Compound & Symmetry & Theory & Remark & RPBE potential of zero charge U$_{PZC}$ [V] & C$_{dl}$ (RPBE) [μF/cm²] \\
\hline
trigonal FeCo$_3$Al$_2$ & P$\bar{3}$m1 & RPBE & on (10−12) & -0.14 & 18.7 \\